{"formula": "KFeO₂", "sg": "I4̄2d, tetragonal", "xc": "r²SCAN+U", "total magnetic moment per formula unit [μB]": 0.00}
{"formula": "Mg₃Si₂", "sg": "P4/mbm, tetragonal", "xc": "r2SCAN", "total magnetic moment per formula unit [μB]": 0.00}
{"formula": "BaPbF6", "sg": "R-3", "xc": "r2SCAN", "magnetic moment per formula unit [μB]": 0.00}
{"formula": "CaPtZn", "sg": "Cmcm, orthorhombic", "xc": "r2SCAN", "net magnetic moment per formula unit [μB]": 0.00}
{"formula": "CuAl2PN4", "sg": "Pmn21", "xc": "r2SCAN", "magnetic moment [μB/formula unit]": 0.00}
{"formula": "MnTe", "sg": "I4̄m2, tetragonal", "xc": "SCAN", "net moment [μB per formula unit]": 0.00}
{"formula": "Sc₂TcSi", "sg": "Fm3̄m, cubic", "xc": "r2SCAN", "net magnetic moment [μB/formula unit]": 0.00}
{"formula": "MgBeGe₂As₄", "sg": "I4̄, tetragonal", "xc": "r2SCAN", "magnetic moment [μB per formula unit]": 0.00}